Calculated properties

r2SCAN+U run on orthorhombic MgNiSnO4 (space group Imma), at 300 K finished: frequency below which heat is carried in 100 nm grains (50%) = 97 cm-1, frequency below which heat is carried in 100 nm grains (90%) = 266 cm-1